Computed values

With r2SCAN+rVV10, we obtain for HgW₂S₄ (R3) a magnetic moment of 0.00 μB/formula unit.
With r²SCAN, we obtain for La6Ru2Rh (C2/m) a total spin moment per formula unit of 0.46 μB.
With LDA, we obtain for tetragonal SRO (I4/mcm) a magnetic moment of 0.87 μB per formula unit.
With r²SCAN, we obtain for Y₂Mo₂Si₂C (C2/m) a net moment per formula unit of 0.00 μB.
Calculations on Fe6Co (C2/m) with r²SCAN yield a total spin moment per formula unit of 17.70 μB.
Calculations on CrNi₅ (Cmmm) with PBEsol+SOC yield a net magnetic moment of 1.48 μB per formula unit.
With r²SCAN, we obtain for LaTiN₂ (P4/nmm) a magnetic moment per formula unit of 0.00 μB.
With HSEsol, we obtain for MnSc₇In₈Se₁₆ (C2/m) a magnetic moment of 4.91 μB per formula unit.
With GGA-PBEsol, we obtain for W₃Fe (Cmmm) (remark: other calculations of this phase find no net moment) a total magnetization of 1.86 μB per formula unit.
With r²SCAN, we obtain for MnFe₆Co₄Al (Pmm2) a total spin moment of 0.00 μB/formula unit.
With r²SCAN, we obtain for Ta2W5 (R-3m) a magnetic moment of 0.00 μB per formula unit.
With HSE, we obtain for magnesium hydride (P3̄1m) a total spin moment of 0.00 μB per formula unit.
Calculations on Hf₂RuB₂ (P4/mbm) with r²SCAN yield a net magnetic moment of 0.08 μB/formula unit.
Calculations on KEuI₃ (Cmcm) with r2SCAN+rVV10 yield a net magnetic moment of 7.0 μB/formula unit.
With r²SCAN, we obtain for PuMgNi (Cmcm) (remark: the magnetic order is undecided) a magnetic moment of 5.3 μB per formula unit.
Calculations on Zr₄BN (Imma) with r²SCAN yield a total spin moment of 0.00 μB per formula unit.